Simulation summary

According to r²SCAN, CsRb3F3 [Pm-3m, cubic] has a cell volume of 204.0 Å³ and a number of atoms in the cell of 7.
According to HSE, Nb3Ag2 [P63/mmc, hexagonal] has a cell volume of 204.0 Å³, a number of formula units Z of 2 and a volume per atom of 20.40 Å³.
At the GGA-PBEsol level, LiBi6Te2 [P-3m1, trigonal] shows a cell volume (9 atoms) of 276.8 Å³.
According to r²SCAN, Gd2InSbO7 [Imma] has a cell volume of 579.5 Å³ and a number of atoms in the cell of 44.
According to r²SCAN, BaSeO4 [I41/a, tetragonal] has a cell volume of 381.1 Å³ and a number of formula units Z of 4.
According to MACE-MPA-0 (machine-learned potential), Ta3TiW2Pt2 [I4mm] has a cell volume of 266.3 Å³ and a number of atoms in the cell of 16.
According to HISS+SOC, full-Heusler Ba2AuSb has a cell volume (Z = 4) of 565.4 Å³ and a volume per atom of 35.34 Å³.
According to r²SCAN, LiNbPtZn [F-43m, cubic] has a cell volume of 232.5 Å³, a number of atoms in the cell of 16 and a volume per atom of 14.53 Å³.